formula & symmetry & theory & volume of the conventional unit cell [Å³] & number of atoms in the cell & volume per atom [Å³] \\
\hline
monoclinic CsP$_3$Si$_2$ & C2/c & DFT (r2SCAN) & 2364 & 96 & 24.62 \\